First-principles data

## titanium ruthenium silicide TiRu₄Si₅ [#123]
r2SCAN results
unit cell volume: 139.1 Å³
number of formula units Z: 1

## Cd₂SSe [#166]
PBE results
cell volume V (hexagonal axes): 264.6 Å³
number of formula units Z: 3

## BaAuBi intermetallic [#194]
PBEsol results
volume of the unit cell: 191.4 Å³
number of atoms in the cell: 6

## CaB₂GeO₆ [#148]
vdW-DF2 results
unit cell volume (hexagonal axes): 324.5 Å³
number of atoms in the cell: 30

## NbHf₂SiC₄ [#156]
N12 results
unit cell volume: 107.9 Å³
number of formula units Z: 1

## LiY(BH₄)₄ [#111]
r²SCAN+rVV10 results
conventional cell volume: 207.9 Å³
number of formula units Z: 1

## Be2(SO4)F2 [Fdd2]
r2SCAN results
volume of the unit cell (Z = 8): 850.3 Å³

## GeCPb₆ [#35]
PBEsol results
cell volume V: 541.4 Å³
number of formula units Z: 2

## 4H-CdI₂ [#186]
HSEsol results
unit cell volume (Z = 2): 218.1 Å³
volume per atom: 36.35 Å³

## Cr₂OSe [#11]
r2SCAN results
unit-cell volume (8 atoms): 122.7 Å³
volume per atom: 15.34 Å³

## Ge-IV
GFN1-xTB (tight binding) results
conventional cell volume: 361.0 Å³
number of atoms in the cell: 16

## ZrIr intermetallic [#63]
PBEsol results
unit cell volume (Z = 8): 286.5 Å³
volume per atom: 17.91 Å³

## indium gallium oxide InGaO₂ [#160]
rev-vdW-DF2 results
cell volume (hexagonal axes): 195.3 Å³
number of formula units Z: 3

## strontium zirconium oxide Sr₃Zr₂O₇ [#139]
r2SCAN results
cell volume V (Z = 2): 358.8 Å³

## W₅Nb intermetallic [#123]
PBEsol results
unit-cell volume: 95.77 Å³
number of atoms in the cell: 6

## ilmenite NaBiO₃ [#148]
HSE06 results
unit cell volume (hexagonal axes, 30 atoms): 431.4 Å³
volume per atom: 14.38 Å³

## Hg₇Se₆Te [#160]
PBEsol results
conventional cell volume (hexagonal axes, 42 atoms): 1244 Å³

## strontium niobium zirconium oxide Sr₂NbZrO₆ [#123]
r2SCAN results
unit-cell volume: 137.2 Å³
number of atoms in the cell: 10

## copper cadmium phosphide Cu₂Cd₃P₁₀ [#160]
PBEsol results
volume of the conventional unit cell (hexagonal axes, Z = 3): 848.6 Å³
volume per atom: 18.86 Å³

## Pb₇BeGa₁₆Te₁₆Se₁₆ [#1]
HSEsol results
conventional cell volume (56 atoms): 1606 Å³
volume per atom: 28.67 Å³

## gamma-TiCu [#129]
EAM (force field) results
unit-cell volume: 59.39 Å³
number of formula units Z: 2
volume per atom: 14.85 Å³

## GaAl₂PAs₂ [#119]
MACE-MPA-0 (machine-learned potential) results
volume of the conventional unit cell: 270.4 Å³
number of formula units Z: 2

## Ba4Ir3NbO12 [R-3m]
r2SCAN results
unit cell volume (hexagonal axes): 828.6 Å³
number of formula units Z: 3

## ScF3 [Pm-3m]
MS2 results
unit-cell volume: 65.64 Å³
number of formula units Z: 1
volume per atom: 16.41 Å³

## TcMnBe₂ intermetallic [#129]
PBE results
volume of the unit cell: 85.84 Å³
number of atoms in the cell: 8

## magnesium lutetium nickel phosphide MgLuNi₂P₂ [#164]
SevenNet-l3i5 (machine-learned potential) results
conventional cell volume: 93.27 Å³
number of atoms in the cell: 6

## vanadium tungsten tin antimonide V₃W₁₃SnSb [#107]
r2SCAN results
unit cell volume (36 atoms): 592.9 Å³

## titanium niobium germanide TiNbGe₂ [#65]
PBE results
cell volume V: 133.2 Å³
number of formula units Z: 2
volume per atom: 16.64 Å³

## CaScAu4 [P4/mmm]
r2SCAN results
cell volume V: 118.1 Å³
number of atoms in the cell: 6

## Cd3Hg2S3Se2 [R3m]
r2SCAN results
conventional cell volume (hexagonal axes): 809.9 Å³
number of atoms in the cell: 30
volume per atom: 27.00 Å³

## TcN [Pm-3m]
MACE-MPA-0 (machine-learned potential) results
unit cell volume: 66.47 Å³
number of formula units Z: 3

## Ti₃Nb₄Mo₂ intermetallic [#12]
r2SCAN results
unit cell volume (18 atoms): 306.7 Å³
volume per atom: 17.04 Å³